With r2SCAN+rVV10 shifted to the HSE06 gap, we obtain for MgPTe3 in C2/m a RI (long-wavelength limit) of 2.95, an electronic dielectric constant of 8.68, an index of refraction at 589 nm of 3.56, a long-wavelength birefringence of 0.508, a birefringence at a wavelength of 589 nm of 0.783 and a direct absorption edge (α = 1 μm⁻¹) of 2.06 eV.

Calculations on Fe3Al2Si4 in Cmcm with r2SCAN yield an elastic stiffness constant C44 of 103 GPa, an elastic stiffness constant C55 of 125 GPa and an elastic stiffness constant C66 of 117 GPa.

With r2SCAN+rVV10, we obtain for a-Si–Al–Zr–O (23.8 at.% Si, 6.9 at.% Al, 3.8 at.% Zr and 65.5 at.% O) (remark: a learned potential made the glass; this method failed its lab check; its conductivities tend to be low) a kAF (T = 600 K) of 1.03 W m-1 K-1.

Calculations on LiBeN2H5F4 in Pna2_1 with r2SCAN yield a ΔEf of -1.68 eV atom⁻¹.

Calculations on Al substituting for Zn (site 4 of 4) in HgZn2Te3 in Pm (1 in 8) with r2SCAN+rVV10 (remark: doubtful) yield a substitutional energy of 0.99 eV.

With HSE06, we obtain for the O 1s core level of Ba2TiSi2O8 in P4bm an EB measured from E_VBM of 526.84 eV.

With PBEsol, we obtain for Hf2NiCu3AlGa in P3m1 (m/n superlattice, m = 2, n = 2) an average DOS within approximately ±0.4 eV of the Fermi level of 0.432 states/eV per atom.

Calculations on Ba4SrAl5Sn in P-6m2 with r2SCAN yield an unscreened free-carrier plasma energy ħω_p of 2.22 eV, a smallest principal value of unscreened ħω_p of 1.81 eV, a lowest plasmon excitation energy of 10.18 eV, a solar-weighted absorptance of an optically thick sample of 48 %, a visible light transmission (VLT) through a 10 nm film of 26 % and a width of the hyperbolic frequency range of 0.00 eV.

With r2SCAN+rVV10, we obtain for Cd2Br3Cl in Pm a ΔE_hull of 3 meV atom⁻¹, a cohesion energy of 2.54 eV atom⁻¹ and a mass per unit volume of 4.97 g/cm³.

Calculations on Sr2Ni3PdGe4 in P-4m2 with r2SCAN yield a Ge 4p orbital occupancy per atom of 3.2 and a germanium 4p band centre (filled states only, Fermi level at zero) of -2.99 eV.

Calculations on a Pd8SnAs2(100) slab in P-1 (4.5 Å thick) with r2SCAN yield a surface energy of 1.18 J/m².

Calculations on Ga2Mo4O9 in P-3c1 with r2SCAN+U yield a cell volume per atom of 11.2 Å³ per atom.